First-principles data

HSE06 run on Fr2 Pt1 Sb1 (space group #38) finished: sizes of the largest moments within atomic spheres (Pt) = 0.26 μB, sizes of the largest moments within atomic spheres (Sb) = 0.13 μB
HSE06 run on Ca3 N3 Os1 (space group #63) finished: sizes of the largest moments within atomic spheres (Os) = 0.32 μB, sizes of the largest moments within atomic spheres (N) = 0.13 μB
HSE06 run on As2 K2 O1 Sc1 Ti1 (space group #71) finished: sizes of the largest moments within atomic spheres (Ti) = 0.71 μB
HSE06 run on O4 Ti2 V1 (space group #43) finished: sizes of the largest moments within atomic spheres (V) = 2.02 μB, sizes of the largest moments within atomic spheres (Ti) = 0.60 μB
HSE06 run on Mo4 O11 Y4 (space group #55) finished: sizes of the largest moments within atomic spheres (Mo) = 0.96 μB
HSE06 run on Cr1 F5 Mo1 (space group #14) finished: sizes of the largest moments within atomic spheres (Cr) = 3.08 μB, sizes of the largest moments within atomic spheres (Mo) = 1.68 μB
HSE06 run on Co1 Cu3 F12 Fr2 (space group #12) finished: sizes of the largest moments within atomic spheres (Co) = 3.14 μB, sizes of the largest moments within atomic spheres (Cu) = 1.08 μB, sizes of the largest moments within atomic spheres (F) = 0.15 μB
HSE06 run on Ba1 Cl8 Cr1 Sn2 (space group #2) finished: sizes of the largest moments within atomic spheres (Cr) = 3.48 μB
HSE06 run on Am1 Ba1 Fe2 O5 (space group #123) finished: sizes of the largest moments within atomic spheres (Am) = 5.54 μB, sizes of the largest moments within atomic spheres (Fe) = 3.76 μB, sizes of the largest moments within atomic spheres (O) = 0.20 μB
HSE06 run on C16H12CuN4O4 (space group #15) finished: sizes of the largest moments within atomic spheres (Cu) = 0.75 μB
HSE06 run on As1 Ce1 Te1 (space group #139) finished: sizes of the largest moments within atomic spheres (Ce) = 0.99 μB
HSE06 run on KCaTiBr6 (space group C2/c) finished: sizes of the largest moments within atomic spheres (Ti) = 0.88 μB